Calculated properties

We ran r2SCAN+rVV10 with HSE06 band edges on I4/mmm Ca4P2O(101) on Pnma SrZrO3(010) and found that its VBO (film − the substrate) is 3.55 eV and its CBO (film − the substrate) is 0.28 eV.

We ran r2SCAN+rVV10 with HSE06 band edges on I4̄ ZnGa₂Te₄(100) grown on Pm3̄m BaSnO₃(100) and found that its VBO (film − the substrate) is 0.673 eV and its CBO (film − the substrate) is -0.372 eV.

We ran r2SCAN+rVV10 with HSE06 band edges on Fm3̄m MgS(100) grown on I4/mmm Ca₂ZnN₂(001) and found that its VBO (film − the substrate) is -0.223 eV and its CBO (film − the substrate) is 2.01 eV.

We ran r2SCAN+rVV10 with HSE06 band edges on I4̄2d CuInS₂(110) grown on F4̄3m SiGe(110) (remark: not checked against measurements) and found that its VBO (film − the substrate) is -0.93 eV and its CBO (film − the substrate) is -0.75 eV.

When Fddd SrN₆(001) grown on Fm3̄m MgO(100) is calculated with r2SCAN+rVV10 with HSE06 band edges, the VBO (film − the substrate) is -0.49 eV and the CBO (film − the substrate) is -2.27 eV.

We ran r2SCAN+rVV10 with dielectric-dependent hybrid r2SCAN band edges on I-42d AgAlSe2(101) on I-42d CuInSe2(101), fit 4 (remark: this method missed its lab check) and found that its VBO (film − the substrate) is -0.88 eV and its CBO (film − the substrate) is 1.12 eV.

We ran r2SCAN+rVV10 with HSE06 band edges on Cmc2₁ Si₂N₂O(110) grown on Cmcm DyCl₃(010) (remark: 4f levels left out) and found that its VBO (film − the substrate) is 1.48 eV and its CBO (film − the substrate) is 3.34 eV.

When Fm3̄m MnO(100) grown on Immm Na₂PtO₂(010) is calculated with r2SCAN+rVV10 with HSE06 band edges, the VBO (film − the substrate) is -0.05 eV and the CBO (film − the substrate) is -0.23 eV.

We ran r2SCAN+rVV10 with HSE06 band edges on Pna2₁ CdP₂(100) grown on Pmc2₁ InGaN₂(010) [wurtzite (10-10)] and found that its VBO (film − the substrate) is 0.43 eV and its CBO (film − the substrate) is 0.95 eV.

When F4̄3m CdS(110) grown on P4̄m2 InGaP₂(112) [zincblende (110)], fit 2 is calculated with r2SCAN+rVV10 with HSE06 band edges (remark: not checked against measurements), the VBO (film − the substrate) is -1.00 eV and the CBO (film − the substrate) is -0.67 eV.

When R-3m KYS2(10-14) on F-43m LiZnP(110) is calculated with r2SCAN+rVV10 with HSE06 band edges, the VBO (film − the substrate) is -1.62 eV and the CBO (film − the substrate) is -0.217 eV.

When R3̄m Ba₂NF(0001) grown on P3̄m1 La₂O₃(0001) is calculated with r2SCAN+rVV10 with HSE06 band edges, the VBO (film − the substrate) is 3.02 eV and the CBO (film − the substrate) is -0.42 eV.

We ran r2SCAN+rVV10 with HSE06 band edges on Ia3̄ In₂O₃(100) grown on Fm3̄m KF(100) and found that its VBO (film − the substrate) is 0.87 eV and its CBO (film − the substrate) is -4.92 eV.

We ran r2SCAN+rVV10 with HSE06 band edges on Pmn2₁ AgCd₂GaS₄(100) grown on Fm3̄m CdO(100) and found that its VBO (film − the substrate) is 0.36 eV and its CBO (film − the substrate) is 1.71 eV.

When Ia3̄ Mg₃P₂(100) grown on P4/nmm SnO(001) is calculated with r2SCAN+rVV10 with HSE06 band edges, the VBO (film − the substrate) is -0.95 eV and the CBO (film − the substrate) is 1.03 eV.

When P6₃/mmc Li₃As(0001) grown on F4̄3m AlSb(111)B is calculated with r2SCAN+rVV10 with HSE06 band edges, the VBO (film − the substrate) is -0.300 eV and the CBO (film − the substrate) is -0.772 eV.

We ran r2SCAN+rVV10 with HSE06 band edges on Cm ScAl3N4(010) [wurtzite (11-20)] on I-42d CuInS2(103) and found that its VBO (film − the substrate) is -1.38 eV and its CBO (film − the substrate) is 2.47 eV.

When P4₂/nmc ZrO₂(001) grown on I4̄2m Cu₂ZnGeS₄(001) is calculated with r2SCAN+rVV10 with HSE06 band edges, the VBO (film − the substrate) is -3.36 eV and the CBO (film − the substrate) is 0.676 eV.

We ran r2SCAN+rVV10 with HSE06 band edges on Fm3̄m NaI(110) grown on Pnnm OsSb₂(110) and found that its VBO (film − the substrate) is -1.19 eV and its CBO (film − the substrate) is 2.39 eV.

When Pnnm In₄Te₃(010) grown on F4̄3m AlSb(110) is calculated with r2SCAN+rVV10 with HSE06 band edges, the VBO (film − the substrate) is 0.43 eV and the CBO (film − the substrate) is -0.66 eV.

When P-4m2 AlGaAs2(001) [zincblende (100)] on F-43m GaP(100), fit 2 is calculated with HSE06 (remark: not checked against measurements), the VBO (film − the substrate) is 0.28 eV and the CBO (film − the substrate) is -0.17 eV.

We ran r2SCAN+rVV10 with HSE06 band edges on P6₃mc CdS(112̄0) grown on P3₁21 GeO₂(101̄1) and found that its VBO (film − the substrate) is 2.40 eV and its CBO (film − the substrate) is -0.837 eV.

We ran r2SCAN+rVV10 with HSE06 band edges on P3̄m1 Sm₂O₂S(011̄1) grown on P2₁/c Ba₂TiO₄(001) (remark: 4f levels left out) and found that its VBO (film − the substrate) is 1.14 eV and its CBO (film − the substrate) is -0.691 eV.

We ran r2SCAN+rVV10 with HSE06 band edges on F4̄3m ZnSe(110) grown on P4̄m2 InGaP₂(100) [zincblende (110)] and found that its VBO (film − the substrate) is -0.564 eV and its CBO (film − the substrate) is -0.00331 eV.